DFT results

compound  space group  method  result
Mn3Co2Pt3Ni4  P2/m, monoclinic  PBEsol  volume of the conventional unit cell 145.9 Å³; number of atoms in the cell 12; volume per atom 12.16 Å³
Ag3PS4  P-43n, cubic  r2SCAN  unit cell volume (Z = 2) 332.2 Å³
Ba3Pd3Zn3Ga2Si  Cm, monoclinic  PBEsol  volume of the conventional unit cell 563.9 Å³; number of formula units Z 2; volume per atom 23.50 Å³
Hf2Ti3Mn  R-3m, rhombohedral  SCAN  cell volume V (hexagonal axes, 18 atoms) 305.8 Å³
Ti2CrMoAl12  P4/mmm, tetragonal  PET-OMat-S (machine-learned potential)  unit cell volume 244.1 Å³; number of atoms in the cell 16
Hf2SnSb3  P-4m2  r2SCAN+rVV10  cell volume V 141.2 Å³; number of atoms in the cell 6; volume per atom 23.53 Å³
CuIn2  P4/nmm  r2SCAN  unit cell volume 123.0 Å³; number of atoms in the cell 6
Cu4W3MoO16  P1, triclinic  r2SCAN  unit cell volume 266.9 Å³; number of atoms in the cell 24
Ba2TiNbO6  Fm-3m, cubic  r2SCAN+D3(BJ)-ATM  unit-cell volume 527.5 Å³; number of atoms in the cell 40
MgCdTeSe  P4/mmm, tetragonal  PBEsol  cell volume 95.78 Å³; number of formula units Z 1
Hf3TaC4  Cmmm  r2SCAN  unit-cell volume 193.3 Å³; number of formula units Z 2; volume per atom 12.08 Å³
TmAgTe2  Pmc21  r2SCAN+rVV10  conventional cell volume 260.3 Å³; number of atoms in the cell 8; volume per atom 32.54 Å³